Computed values

| formula | space group | system | method | remark | result |
|---|---|---|---|---|---|
| trigonal MgCdSeS | P3m1 | hole transport | r2SCAN + SOC | - | Seebeck coefficient at 900 K (doping 1e+18 per cm³) 663 μV/K; Seebeck coefficient at 900 K (doping 1e+19 per cm³) 466 μV/K; Seebeck coefficient at 900 K (doping 1e+20 per cm³) 275 μV/K; Seebeck coefficient at 900 K (doping 1e+21 per cm³) 125 μV/K |
| tetragonal Ba3BN3 | P4/mmm | hole transport | HSE06 + SOC | - | Seebeck coefficient at 900 K (doping 1e+18 per cm³) 748 μV/K; Seebeck coefficient at 900 K (doping 1e+19 per cm³) 554 μV/K; Seebeck coefficient at 900 K (doping 1e+20 per cm³) 361 μV/K; Seebeck coefficient at 900 K (doping 1e+21 per cm³) 193 μV/K |
| monoclinic Sr2GeO4 | P2_1/c | free carriers (electrons) | HSE06 + SOC | - | Seebeck coefficient at 900 K (doping 1e+18 per cm³) -518 μV/K; Seebeck coefficient at 900 K (doping 1e+19 per cm³) -322 μV/K; Seebeck coefficient at 900 K (doping 1e+20 per cm³) -144 μV/K |
| Hg(IO3)2 | P21 | electrons | HSE06 + SOC | - | Seebeck coefficient at 900 K (doping 1e+18 per cm³) -723 μV/K; Seebeck coefficient at 900 K (doping 1e+19 per cm³) -525 μV/K; Seebeck coefficient at 900 K (doping 1e+20 per cm³) -329 μV/K; Seebeck coefficient at 900 K (doping 1e+21 per cm³) -145 μV/K |
| NaCl-type CsBr | - | hole transport | HSE06 + SOC | - | Seebeck coefficient at 900 K (doping 1e+18 per cm³) 862 μV/K; Seebeck coefficient at 900 K (doping 1e+19 per cm³) 664 μV/K; Seebeck coefficient at 900 K (doping 1e+20 per cm³) 465 μV/K; Seebeck coefficient at 900 K (doping 1e+21 per cm³) 268 μV/K |
| CdZn7Se8 | F-43m | holes | HSE06 + SOC | - | Seebeck coefficient at 900 K (doping 1e+18 per cm³) 668 μV/K; Seebeck coefficient at 900 K (doping 1e+19 per cm³) 470 μV/K; Seebeck coefficient at 900 K (doping 1e+20 per cm³) 278 μV/K; Seebeck coefficient at 900 K (doping 1e+21 per cm³) 115 μV/K |
| gurimite (Ba3V2O8) | - | free carriers (electrons) | HSE06 + SOC | - | Seebeck coefficient at 900 K (doping 1e+18 per cm³) -788 μV/K; Seebeck coefficient at 900 K (doping 1e+19 per cm³) -590 μV/K; Seebeck coefficient at 900 K (doping 1e+20 per cm³) -392 μV/K; Seebeck coefficient at 900 K (doping 1e+21 per cm³) -195 μV/K |
| hexagonal rubidium arsenide (Rb3As) | P6_3/mmc | free carriers (electrons) | HSE06 + SOC | - | Seebeck coefficient at 900 K (doping 1e+18 per cm³) -190 μV/K; Seebeck coefficient at 900 K (doping 1e+19 per cm³) -176 μV/K; Seebeck coefficient at 900 K (doping 1e+20 per cm³) -84 μV/K |
| monoclinic barium strontium indium arsenide (Ba2SrIn2As4) | C2/m | free carriers (electrons) | HSE06 + SOC | - | Seebeck coefficient at 900 K (doping 1e+18 per cm³) -359 μV/K; Seebeck coefficient at 900 K (doping 1e+19 per cm³) -398 μV/K; Seebeck coefficient at 900 K (doping 1e+20 per cm³) -216 μV/K; Seebeck coefficient at 900 K (doping 1e+21 per cm³) -48 μV/K |
| tetragonal cesium lead bromide (CsPbBr3) | P4/mbm | free carriers (electrons) | HSE06 + SOC | - | Seebeck coefficient at 900 K (doping 1e+18 per cm³) -450 μV/K; Seebeck coefficient at 900 K (doping 1e+19 per cm³) -258 μV/K; Seebeck coefficient at 900 K (doping 1e+20 per cm³) -110 μV/K |
| euclase (BeAlSiO4(OH)) | - | free carriers (electrons) | HSE06 + SOC | - | Seebeck coefficient at 900 K (doping 1e+18 per cm³) -540 μV/K; Seebeck coefficient at 900 K (doping 1e+19 per cm³) -344 μV/K; Seebeck coefficient at 900 K (doping 1e+20 per cm³) -161 μV/K |
| Sr5CaAl2O8F2 | Fmm2 | electrons | r2SCAN + SOC | - | Seebeck coefficient at 900 K (doping 1e+18 per cm³) -546 μV/K; Seebeck coefficient at 900 K (doping 1e+19 per cm³) -351 μV/K; Seebeck coefficient at 900 K (doping 1e+20 per cm³) -178 μV/K; Seebeck coefficient at 900 K (doping 1e+21 per cm³) -91 μV/K |
| pyrite-type PdN2 | Pa-3 | hole transport | r2SCAN + SOC | The undoped crystal's own electrons and holes change the coefficient by 10 μV/K or more up to 10²⁰ per cm³ at 300 K, up to 10²¹ at 600 K and up to 10²¹ at 900 K, and the second set's often at heavier doping and lower temperature too. Those values hang on the gap, and on giving electrons and holes the same relaxation time. r2SCAN usually makes a gap too narrow. HSE06 gives these bands a gap of 0.16 eV | Seebeck coefficient at 900 K (doping 1e+18 per cm³) 11 μV/K; Seebeck coefficient at 900 K (doping 1e+19 per cm³) 12 μV/K; Seebeck coefficient at 900 K (doping 1e+20 per cm³) 23 μV/K; Seebeck coefficient at 900 K (doping 1e+21 per cm³) 97 μV/K |
| monoclinic yttrium phosphide (YP5) | P2_1/m | hole transport | r2SCAN + SOC | The undoped crystal's own electrons and holes change the coefficient by 10 μV/K or more up to 10¹⁹ per cm³ at 600 K and up to 10²⁰ at 900 K, and the second set's often at heavier doping and lower temperature too. Those values, of which some even have their sign reversed, hang on the gap, and on giving electrons and holes the same relaxation time. r2SCAN usually makes a gap too narrow. HSE06 gives these bands a gap of 0.70 eV | Seebeck coefficient at 900 K (doping 1e+18 per cm³) -109 μV/K; Seebeck coefficient at 900 K (doping 1e+19 per cm³) 10 μV/K; Seebeck coefficient at 900 K (doping 1e+20 per cm³) 247 μV/K; Seebeck coefficient at 900 K (doping 1e+21 per cm³) 124 μV/K |
| BaCaTaN3 | Cmcm | electrons | r2SCAN + SOC | - | Seebeck coefficient at 900 K (doping 1e+18 per cm³) -649 μV/K; Seebeck coefficient at 900 K (doping 1e+19 per cm³) -452 μV/K; Seebeck coefficient at 900 K (doping 1e+20 per cm³) -260 μV/K; Seebeck coefficient at 900 K (doping 1e+21 per cm³) -110 μV/K |
| tetragonal BaScS2F | P4/mmm | hole transport | HSE06 + SOC | - | Seebeck coefficient at 900 K (doping 1e+18 per cm³) 625 μV/K; Seebeck coefficient at 900 K (doping 1e+19 per cm³) 428 μV/K; Seebeck coefficient at 900 K (doping 1e+20 per cm³) 243 μV/K; Seebeck coefficient at 900 K (doping 1e+21 per cm³) 123 μV/K |
| trigonal silver zinc indium fluoride (AgZnInF6) | P-31c | hole transport | HSE06 + SOC | The holes are so heavy that they may hop rather than move in bands, which the calculation assumes | Seebeck coefficient at 900 K (doping 1e+18 per cm³) 863 μV/K; Seebeck coefficient at 900 K (doping 1e+19 per cm³) 665 μV/K; Seebeck coefficient at 900 K (doping 1e+20 per cm³) 466 μV/K; Seebeck coefficient at 900 K (doping 1e+21 per cm³) 266 μV/K |
| Y4Hf3O12 | P-1 | electrons | r2SCAN + SOC | - | Seebeck coefficient at 900 K (doping 1e+18 per cm³) -748 μV/K; Seebeck coefficient at 900 K (doping 1e+19 per cm³) -550 μV/K; Seebeck coefficient at 900 K (doping 1e+20 per cm³) -352 μV/K; Seebeck coefficient at 900 K (doping 1e+21 per cm³) -156 μV/K |
| orthorhombic strontium scandium aluminum oxide (Sr2ScAlO5) | Ima2 | free carriers (electrons) | r2SCAN + SOC | - | Seebeck coefficient at 900 K (doping 1e+18 per cm³) -563 μV/K; Seebeck coefficient at 900 K (doping 1e+19 per cm³) -366 μV/K; Seebeck coefficient at 900 K (doping 1e+20 per cm³) -181 μV/K; Seebeck coefficient at 900 K (doping 1e+21 per cm³) -58 μV/K |
| rhombohedral barium tungsten oxide (Ba3W2O9) | R-3c | hole transport | r2SCAN + SOC | The holes are so heavy that they may hop rather than move in bands, which the calculation assumes | Seebeck coefficient at 900 K (doping 1e+18 per cm³) 786 μV/K; Seebeck coefficient at 900 K (doping 1e+19 per cm³) 588 μV/K; Seebeck coefficient at 900 K (doping 1e+20 per cm³) 390 μV/K; Seebeck coefficient at 900 K (doping 1e+21 per cm³) 192 μV/K |
| trigonal copper magnesium sulfide (Cu2MgS2) | P-3m1 | free carriers (electrons) | HSE06 + SOC | - | Seebeck coefficient at 900 K (doping 1e+18 per cm³) -434 μV/K; Seebeck coefficient at 900 K (doping 1e+19 per cm³) -243 μV/K; Seebeck coefficient at 900 K (doping 1e+20 per cm³) -102 μV/K |
| monoclinic C2H3KS3 | P2_1/c | free carriers (electrons) | HSE06 + SOC | - | Seebeck coefficient at 900 K (doping 1e+18 per cm³) -768 μV/K; Seebeck coefficient at 900 K (doping 1e+19 per cm³) -569 μV/K; Seebeck coefficient at 900 K (doping 1e+20 per cm³) -371 μV/K; Seebeck coefficient at 900 K (doping 1e+21 per cm³) -168 μV/K |
| triclinic C2H18N8O8P2 | P-1 | hole transport | r2SCAN + SOC | - | Seebeck coefficient at 900 K (doping 1e+18 per cm³) 748 μV/K; Seebeck coefficient at 900 K (doping 1e+19 per cm³) 550 μV/K; Seebeck coefficient at 900 K (doping 1e+20 per cm³) 351 μV/K; Seebeck coefficient at 900 K (doping 1e+21 per cm³) 148 μV/K |
| SrAl2Sb2 | R-3m | electrons | HSE06 + SOC | - | Seebeck coefficient at 900 K (doping 1e+18 per cm³) -58 μV/K; Seebeck coefficient at 900 K (doping 1e+19 per cm³) -219 μV/K; Seebeck coefficient at 900 K (doping 1e+20 per cm³) -242 μV/K; Seebeck coefficient at 900 K (doping 1e+21 per cm³) -90 μV/K |